First-principles data

As2CuMn2O8 [P21/c] / PBE+U / unit-cell volume: 351.0 Å³ / number of formula units Z: 2
KLiSe2 [I-42d] / r²SCAN+rVV10 / unit cell volume: 450.1 Å³ / number of formula units Z: 4
Ac5InNi2Pd2 [P2/m] / r²SCAN / unit cell volume (10 atoms): 280.6 Å³ / volume per atom: 28.06 Å³
CaPdZn [Imma] / optB88-vdW / volume of the conventional unit cell: 231.4 Å³ / number of atoms in the cell: 12
GaS4Sb3Te2 [Cm] / SevenNet-0 (machine-learned potential) / unit cell volume (Z = 2): 656.4 Å³
CoCsNp2S4 [Cmcm] / r²SCAN / volume of the conventional unit cell (Z = 4): 810.9 Å³
ZnO [F-43m] / r²SCAN / unit cell volume (8 atoms): 94.94 Å³
AsIn3N2 [P3m1] / PET-MAD-S 1.6 (machine-learned potential) / unit cell volume: 115.3 Å³ / number of atoms in the cell: 6